Simulation summary

compound  space group  system  functional  remark  result
Ca2RhIr3Ge4  No. 115  -  r2SCAN  metallic, and in good metals electrons carry most of the heat  bulk-to-shear modulus ratio 3.63; speed of sound (longitudinal) 4.50 km s⁻¹; transverse wave speed cT 2.02 km s⁻¹; average sound velocity 2.28 km s⁻¹; Debye temperature θD 259 K; glass limit of κ_lat 0.69 W m-1 K-1
Sr2Rh4InGa3  No. 115  -  r2SCAN  metallic, and in good metals electrons carry most of the heat  bulk-to-shear modulus ratio 3.19; speed of sound (longitudinal) 4.33 km s⁻¹; transverse wave speed cT 2.04 km s⁻¹; average sound velocity 2.29 km s⁻¹; Debye temperature θD 252 K; glass limit of κ_lat 0.64 W m-1 K-1
AlCo3  Pm-3m  -  LDA  -  N(E) within ~0.2 eV of EF 1.785 states/eV per atom; average vF 1.564 10⁵ m/s; spin polarisation near the Fermi level -55.64 %; maximum site-projected spin moment 1.154 μB; E_MCA (positive: easy axis, negative: easy plane) 0.000 meV atom⁻¹; MAE density (easy axis if positive) 0.000 MJ/m³
quartz (silicon(IV) oxide)  No. 154  As-for-Si substitution neighboring a C-for-O substitution  HSE06  As_Si–C_O(-3) has rearranged away from the named sites; the host may rearrange around As_Si–C_O(-3); As_Si–C_O(-3) may not be converged; As_Si–C_O can rearrange into a lower defect  total spin moment for q = -3 0 μB
monoclinic Rb2KYF6  -  -  r2SCAN  -  VB1–VB2 splitting 0.00 eV
K4SiGeAs4  No. 23  -  r2SCAN  -  enthalpy of formation -0.56 eV atom⁻¹
YCd2SbO6  No. 146  -  HSE06  without LO-TO splitting  top zone-centre optical mode 722 cm⁻¹
Cu3Si (tricopper silicide)  No. 139  (001)-oriented surface, half a plane of CuSi termination above 2 Cu  r2SCAN  -  displacement of surface silicon atoms away from the middle of the slab -0.32 Å; displacement of surface copper atoms away from the middle of the slab -0.16 Å